Computed values

Crystal & Space group & Theory & Distance to the convex hull [meV per atom] & Atomization energy per atom [eV atom⁻¹] & N(E$_F$) [per eV per atom] & Band-structure Sommerfeld coefficient γ$_{band}$ [mJ/(mol K²)] & ρ [g/cm3] & ΔE$_f$ with SOC [eV atom⁻¹] \\
\hline
Bi$_2$CsTl$_5$ & No. 71 & r²SCAN+rVV10 & 51 & 2.32 & 0.40 & 7.60 & 9.15 & -0.138 \\